crystal, space group, system, functional, remark, highest optical phonon frequency at Γ [cm^-1]
CuPd₃, Pmmm, -, r2SCAN, without LO-TO splitting, 220
SrCoGe2O6, C2/c, -, r2SCAN+U, without LO-TO splitting, 829
Cu₂PtMn, I4/mmm, +4.5% [110] uniaxial strain, PET-OMat-S (machine-learned potential), without LO-TO splitting, 227
WAlO4, Cmmm, "+2% biaxial strain in the (001) plane, other dimensions held", PET-OMAD-S (machine-learned potential), without LO-TO splitting, 809
Li₂RbCsTe₂, P4mm, -, PBEsol, without LO-TO splitting, 315
K₃F₂Br, Immm, -, PET-MAD-S 1.6 (machine-learned potential), without LO-TO splitting, 237
InSr₂BaO, P4/mmm, -, HSE06, without LO-TO splitting, 203
Cd₈S₆SeTe, R3m, -1% [0001] uniaxial strain, PBEsol, without LO-TO splitting, 293
ordered Si₀.₅Sn₀.₅, P6₃mc, "-1.5% equibiaxial strain in (0001), other strain components zero", GFN1-xTB (tight binding), without LO-TO splitting, 372
BaAuGa, P213, -, r2SCAN, without LO-TO splitting, 199
In₄RbI₅, I4/m, +2.25% equibiaxial strain in (001), r2SCAN, without LO-TO splitting, 109
MoTi₃, Immm, -, PBEsol, without LO-TO splitting, 242